First-principles data

Formula; Space group; Method; Remark; Result
Sc2RuPt; Fm-3m; DFT (r2SCAN); -; unit cell volume (Z = 4) 268.8 Å³
CaTiV2O8; P21/m; DFT (r2SCAN); -; unit-cell volume (24 atoms) 300.5 Å³
LaCu2BiO2S2; P4mm; MS-B86bl; -; "unit cell volume 132.7 Å³; number of formula units Z 1"
InHf4N4; I4/m; HISS; -; "unit cell volume 254.4 Å³; number of atoms in the cell 18"
HfNb3Si2C6; P3m1; DFT (r2SCAN); -; "volume of the unit cell (Z = 1) 158.2 Å³; volume per atom 13.19 Å³"
A15 tantalum; -; DFT (r2SCAN); -; "volume of the conventional unit cell 147.9 Å³; number of atoms in the cell 8; volume per atom 18.49 Å³"
InGa6As5Sb2; Imm2; PET-OMAD-S (machine-learned potential); -; "unit cell volume 701.4 Å³; number of atoms in the cell 28; volume per atom 25.05 Å³"
NaIrS2; R-3m; DFT (LDA); -; "volume of the unit cell (hexagonal axes, Z = 3) 203.7 Å³; volume per atom 16.97 Å³"
Zr2Pt2GaSb; I-42d; PET-OMAD-S (machine-learned potential); -; "volume of the conventional unit cell 487.2 Å³; number of formula units Z 4"
CuAl3; P4/mmm; r2SCAN+rVV10; -; unit cell volume (Z = 1) 58.12 Å³
HfZrAl6; I4mm; DFT-PBEsol; -; "unit-cell volume 270.4 Å³; number of atoms in the cell 16"
Si5CGe4; I-4m2; HSE12s; -; "cell volume V (20 atoms) 373.4 Å³; volume per atom 18.67 Å³"
Nb3Se5Cl7; P21/m; DFT (LDA); -; unit cell volume (Z = 2) 695.1 Å³
V3WAl2C2; P3m1; r2SCAN+rVV10; -; "cell volume 96.88 Å³; number of atoms in the cell 8"
Rb4IrO4; C2/m; DFT (r2SCAN); -; "cell volume (18 atoms) 385.9 Å³; volume per atom 21.44 Å³"
Ba3Si4P6; P21/m; DFT (r2SCAN); -; "unit-cell volume 633.4 Å³; number of formula units Z 2"
HfAl4GeSb; Pm; DFT (r2SCAN); -; "unit cell volume 307.0 Å³; number of atoms in the cell 14"
MnIrPtAu; Pmmm; DFT-PBEsol; -; "cell volume V 58.74 Å³; number of formula units Z 1"
MoRh8; I4/mmm; DFT (r2SCAN); -; "volume of the conventional unit cell 249.7 Å³; number of formula units Z 2"
LaYS2; P4/mmm; DFT-PBEsol; -; "cell volume V 90.05 Å³; number of atoms in the cell 4"
Pd8GeSi7; Pm; PET-OMat-S (machine-learned potential); -; "volume of the unit cell 244.1 Å³; number of formula units Z 1"
AuMnO2; C2/m; MACE-MPA-0 (machine-learned potential); not the ground state; "cell volume (Z = 2) 107.3 Å³; volume per atom 13.41 Å³"
TaNiP; P21/m; DFT (r2SCAN); -; "unit cell volume 230.4 Å³; number of formula units Z 6"
BaN3Cl; P21/m; mBEEF; -; "volume of the unit cell 202.3 Å³; number of formula units Z 2"
Sc3NbCN3; I-43m; DFT (r2SCAN); -; "unit-cell volume (64 atoms) 724.5 Å³; volume per atom 11.32 Å³"
barium calcium carbonate; P63/m; DFT (r2SCAN); -; volume of the conventional unit cell (20 atoms) 285.8 Å³
potassium hydride; Pm-3m; HSE06+D3; -; "volume of the unit cell 35.16 Å³; number of formula units Z 1; volume per atom 17.58 Å³"
Fe3V2Sb(PO4)6; R3; r2SCAN+U; -; "volume of the unit cell (hexagonal axes) 1326 Å³; number of atoms in the cell 108; volume per atom 12.28 Å³"
Zr6BBi2; P-62m; DFT (r2SCAN); -; "unit cell volume 192.9 Å³; number of atoms in the cell 9; volume per atom 21.43 Å³"
Li2Sc2Zr5N8; P-3m1; DFT (r2SCAN); -; volume of the conventional unit cell (Z = 1) 193.5 Å³
Sr2PdAlGa2; P-6m2; DFT-PBEsol; -; "unit cell volume 148.4 Å³; number of formula units Z 1"
WMoO4; Cmmm; DFT-PBEsol; -; "cell volume 131.1 Å³; number of formula units Z 2"